Compound; Space group; Theory; Remark; Result
P2Te3O11; P21/c; r2SCAN meta-GGA; -; unit cell volume (Z = 4) 903.0 Å³
MgBeGe2P4; I-4; MS0; -; unit cell volume (Z = 2) 313.8 Å³
copper tantalum nitride (CuTaN2); I-42d; HSE06+D3; -; "unit cell volume (16 atoms) 197.1 Å³; volume per atom 12.32 Å³"
HfZrO3Se; Pmm2; vdW-DF-C09; -; unit cell volume (6 atoms) 93.11 Å³
CeRhPt2 intermetallic; P3_121; r2SCAN meta-GGA; -; "unit cell volume 207.8 Å³; number of atoms in the cell 12"
Ti29N31; P-1; r2SCAN meta-GGA; -; "unit cell volume (60 atoms) 581.4 Å³; volume per atom 9.690 Å³"
CoRh intermetallic; Amm2; HSE12; doubtful: the cell isn't fully relaxed; "unit cell volume 163.2 Å³; number of atoms in the cell 12; volume per atom 13.60 Å³"
magnesium zinc sulfide (MgZnS2); Cm; HSEsol; -; "unit cell volume 332.3 Å³; number of atoms in the cell 16"
B27 TiSi; -; r2SCAN+D3(BJ)-ATM; -; "unit cell volume 116.5 Å³; number of formula units Z 4"
PdCrTe4; P2/m; r2SCAN+rVV10; -; unit cell volume (6 atoms) 152.9 Å³
molybdenum selenide (MoSe2); C2/m; DFT-LDA; -; "unit cell volume 235.3 Å³; number of atoms in the cell 12"
palladium mercury fluoride (PdHgF6); R-3; WC; -; "unit cell volume (hexagonal axes) 312.1 Å³; number of formula units Z 3; volume per atom 13.00 Å³"
SiSeS; P2/m; MACE-MPA-0 (machine-learned potential); -; "unit cell volume (Z = 2) 119.6 Å³; volume per atom 19.93 Å³"
Lu7Y2Pd6Cu; C2/m; r2SCAN meta-GGA; -; unit cell volume (Z = 4) 1437 Å³
TiSiGe; Fdd2; r2SCAN meta-GGA; -; "unit cell volume 357.7 Å³; number of atoms in the cell 24"
Rb2SBr4; I4/mmm; MACE-MPA-0+D3(BJ) (machine-learned potential); -; unit cell volume (Z = 2) 524.9 Å³